DFT results

r²SCAN predicts that neutral V_Ge in Mg₂GeSiN₄ [Pmn2₁] (Ge-rich) (remark: ends as N on Ge's site beside a vacancy of N) has a variation of the total magnetic moment of 0.0 μ_B.